Computed values

HfFe4In (space group F-43m) / r2SCAN / interband imaginary permittivity ε″ at 3 eV: 16 / interband imaginary permittivity ε″ at 5 eV: 8.7
tetragonal Rb2MgSnTe4 (space group I-42m) / r2SCAN+rVV10 / κ_ph,a (300 K, r2SCAN BTE): 0.92 W m⁻¹ K⁻¹ / b-axis lattice thermal conductivity at 300 K from the Boltzmann transport equation with r2SCAN: 0.92 W m⁻¹ K⁻¹ / κ_L along c at 300 K (r2SCAN-BTE): 1.78 W m⁻¹ K⁻¹ / κ-weighted median phonon MFP (r2SCAN, BTE, 300 K): 14.7 nm / average LTC at 300 K excluding isotope scattering, from r2SCAN Boltzmann transport calculations: 1.23 W m⁻¹ K⁻¹ / 4ph scattering rate Γ_4ph normalised by the total rate for heat-carrying modes at 300 K (BTE with r2SCAN force constants): 12.0 %
orthorhombic cesium peroxide (space group Immm), N at the O position, at the defect's most favorable μ limit / r2SCAN+rVV10 with HSE06 band edges / defect formation energy with E_F halfway between the VBM and CBM: 1.33 eV
Na3InPa2Te6 (space group C2/m) / r2SCAN+rVV10 / magnitude of the Pa spin magnetic moment with spin-orbit coupling: 0.95 μB
tetragonal V5MoFe4 (space group P4/mmm) / r2SCAN / ΔH_f: -0.06 eV/atom
orthorhombic Si2CN4(100)/trigonal BaMg2Bi2(0001) / r2SCAN+rVV10 / work of separation: 1.03 J m⁻² / minimum interfacial distance: 1.99 Å / interface dipole: 1.19 eV
MgZn2P2 (space group P-3m1), electrons / HSE06 + SOC / Seebeck coefficient (1e+18 cm⁻³ doping, 600 K): -567 μV/K / Seebeck coefficient (1e+19 cm⁻³ doping, 600 K): -370 μV/K / Seebeck coefficient (1e+20 cm⁻³ doping, 600 K): -189 μV/K / Seebeck coefficient (1e+21 cm⁻³ doping, 600 K): -74 μV/K
rhombohedral LiHoSe2 (space group R-3m) / r2SCAN / mean polar LO phonon energy: 32 meV
tetragonal Sr2CaSiO (space group P4/mmm) / r2SCAN / orbital-resolved DOS at E_F for Sr 4d (eV⁻¹ per Sr atom): 0.009 / orbital-resolved DOS at E_F for Ca 3d (eV⁻¹ per Ca atom): 0.010 / orbital-resolved DOS at E_F for Si 3p (eV⁻¹ per Si atom): 0.014 / orbital-resolved DOS at E_F for O 2p (eV⁻¹ per O atom): 0.00
tetragonal Hf2MoSb (space group P4/mmm) / r2SCAN / unscreened intraband plasma energy: 4.46 eV / lowest unscreened intraband plasma energy over electric-field directions: 3.92 eV / lowest plasmon energy: 14.14 eV / solar absorptance at zero transmittance: 47 % / VLT (10 nm film): 20 % / spectral width of the hyperbolic regime: 0.00 eV
trigonal Nb3SeBr7 (space group P3m1), for T = 600 K / r2SCAN+rVV10 / cubic-to-harmonic force ratio in percent at classical thermal displacements: 22 / percent 4-phonon contribution to τ⁻¹ of heat-carrying phonons: 8 / wave-like tunneling share of κ_L in percent: 6
hexagonal scandium oxysulfide (space group P63/mmc), vacant S site, at the defect's most favorable μ limit / r2SCAN with HSE06 band edges (remark: further charges may be stable) / defect formation energy with E_F halfway between the VBM and CBM: 0.60 eV